DFT results

When KGdZnSe3 in Cmcm, orthorhombic is calculated with r²SCAN+rVV10, the electron mass (along a) is 3.0 m_e, the electron mass (along c) is 4.7 m_e and the electron mass (along b) is 9.3 m_e.